Compound	Symmetry	System	Theory	Remark	Result
Pb2ZnMoO6	R3, #146	-	r²SCAN+U	-	magnetic moment 0.0 μB per atom
S36Sb18Se27Te19 glass	-	-	r²SCAN+rVV10	-	density 4.385 g/cm³; mean bond length 2.510 Å
Ra2CuMn(P2O7)2	P1, #1	-	r²SCAN+U	-	mean field temperature 52 K; Curie Weiss temperature -17 K; magnon bandwidth 31 meV; fastest magnon speed 2.6 km/s; slowest magnon speed 0.11 km/s
Zn(H2PO2)2·H2O	P21/c, #14	-	r²SCAN	-	elastic constant (C46) 0.2 GPa
Y5Au2	C2/c, #15	-	r²SCAN	-	magnetic moment 0.0 μB per atom
Ti2AlSi3	Amm2	-	r²SCAN	-	plasma energy in r2SCAN 3.35 eV; resistivity at 300 K of a square wire 8 nm wide in r2SCAN 29.7 μΩ cm; phonon-limited resistivity at 77 K by Ziman's formula in r2SCAN 1.43 μΩ cm; Drude lifetime of the electrons at 300 K in r2SCAN 20.9 fs; rise of the phonon-limited resistivity with temperature at 300 K 0.425 % per K; ratio of the highest to the lowest resistivity by direction in r2SCAN 2.73
DyCuPb	P63/mmc, #194	-	r²SCAN	-	mean Bader charge (Dy) 1.55 e; mean Bader charge (Cu) -0.42 e; mean Bader charge (Pb) -1.12 e
rhombohedral BiAlO3	R3c	interstitial Bi, in the growth that favours it most	r²SCAN with HSE06 band edges	further charges may be stable	formation energy with Fermi level in mid gap 7.10 eV
YPSe4	P-1, #2	-	r²SCAN+rVV10	-	elastic constant (C44) 6.0 GPa; elastic constant (C55) 12.3 GPa; elastic constant (C66) 12.8 GPa; elastic constant (C14) 3.4 GPa; elastic constant (C15) -5.6 GPa; elastic constant (C16) -11.5 GPa
Ca4Al6O12(SO4)	I-4	-	r²SCAN	signs depend on the cell's orientation	electrons' part of the Pockels coefficient (r63) 0.13 pm/V; electrons' part of the Pockels coefficient (r41) 0.13 pm/V; electrons' part of the Pockels coefficient (r13) -0.14 pm/V; electrons' part of the Pockels coefficient (r51) -0.14 pm/V
Ta10Nb3	P-1	at 12 GPa	PBEsol	-	volume 17 Å³ per atom
Sc2VZn	P4/mmm, #123	-	PBEsol	not the ground state; doubtful	bulk modulus 88 GPa